DFT results

[DFT-PBEsol] FeCoSi in Pnma, at 2.5 GPa: distance from silicon to the furthest atom in its first coordination sphere = 2.545 Å